First-principles data

With r2SCAN+rVV10, we obtain for non-crystalline Hf25.7Y12.6O44.4N17.3 (remark: a learned potential made the glass; this method failed its lab check; its conductivities tend to be low) a Allen-Feldman thermal conductivity (600 K) of 0.923 W/(m K). With r2SCAN+rVV10, we obtain for amorphous Ge50Zn40Al10 oxide (remark: a learned potential made the glass; this method failed its lab check; its conductivities tend to be low) a Allen-Feldman thermal conductivity (100 K) of 0.426 W/(m K), a Allen-Feldman thermal conductivity (150 K) of 0.556 W/(m K), a Allen-Feldman thermal conductivity (200 K) of 0.640 W/(m K), a Allen-Feldman thermal conductivity (250 K) of 0.698 W/(m K), a Allen-Feldman thermal conductivity (400 K) of 0.792 W/(m K) and a Allen-Feldman thermal conductivity (500 K) of 0.822 W/(m K). Calculations on non-crystalline In20.2Zn8.7Sn7.1Hf3.6O60.4 with r2SCAN+rVV10 (remark: a learned potential made the glass; this method failed its lab check; its conductivities tend to be low) yield a Allen-Feldman thermal conductivity (600 K) of 0.892 W/(m K). With r2SCAN+rVV10, we obtain for non-crystalline Nb18Ti8.4Ga4.7O68.9 (remark: a learned potential made the glass; this method failed its lab check; its conductivities tend to be low) a Allen-Feldman thermal conductivity (100 K) of 0.416 W/(m K), a Allen-Feldman thermal conductivity (150 K) of 0.578 W/(m K), a Allen-Feldman thermal conductivity (200 K) of 0.695 W/(m K), a Allen-Feldman thermal conductivity (250 K) of 0.779 W/(m K), a Allen-Feldman thermal conductivity (400 K) of 0.923 W/(m K) and a Allen-Feldman thermal conductivity (500 K) of 0.971 W/(m K). With r2SCAN+rVV10, we obtain for non-crystalline Si0.837C0.163:H (8 at.% H, 2.190 g/cc) (remark: a learned potential made the glass; this method failed its lab check; its conductivities tend to be low) a Allen-Feldman thermal conductivity (600 K) of 0.714 W/(m K). Calculations on non-crystalline germanium-antimony-tellurium-sulfur (35 at.% Ge, 24 at.% Sb, 29 at.% Te and 12 at.% S) with r2SCAN+rVV10 (remark: a learned potential made the glass; this method failed its lab check; its conductivities tend to be low) yield a Allen-Feldman thermal conductivity (100 K) of 0.144 W/(m K), a Allen-Feldman thermal conductivity (150 K) of 0.151 W/(m K), a Allen-Feldman thermal conductivity (200 K) of 0.154 W/(m K), a Allen-Feldman thermal conductivity (250 K) of 0.155 W/(m K), a Allen-Feldman thermal conductivity (400 K) of 0.157 W/(m K) and a Allen-Feldman thermal conductivity (500 K) of 0.157 W/(m K). Calculations on non-crystalline phosphorus-tellurium-selenium (9 at.% P, 40 at.% Te and 51 at.% Se) with r2SCAN+rVV10 (remark: a learned potential made the glass; this method failed its lab check; its conductivities tend to be low) yield a Allen-Feldman thermal conductivity (100 K) of 0.130 W/(m K), a Allen-Feldman thermal conductivity (150 K) of 0.135 W/(m K), a Allen-Feldman thermal conductivity (200 K) of 0.137 W/(m K), a Allen-Feldman thermal conductivity (250 K) of 0.138 W/(m K), a Allen-Feldman thermal conductivity (400 K) of 0.139 W/(m K) and a Allen-Feldman thermal conductivity (500 K) of 0.139 W/(m K). Calculations on non-crystalline Ta16Nb12.6O71.4 with r2SCAN+rVV10 (remark: a learned potential made the glass; this method failed its lab check; its conductivities tend to be low) yield a Allen-Feldman thermal conductivity (100 K) of 0.360 W/(m K), a Allen-Feldman thermal conductivity (150 K) of 0.486 W/(m K), a Allen-Feldman thermal conductivity (200 K) of 0.574 W/(m K), a Allen-Feldman thermal conductivity (250 K) of 0.637 W/(m K), a Allen-Feldman thermal conductivity (400 K) of 0.745 W/(m K) and a Allen-Feldman thermal conductivity (500 K) of 0.781 W/(m K). With r2SCAN+rVV10, we obtain for non-crystalline Hf30.3Nb2.6O67.1 (remark: a learned potential made the glass; this method failed its lab check; its conductivities tend to be low) a Allen-Feldman thermal conductivity (600 K) of 1.04 W/(m K).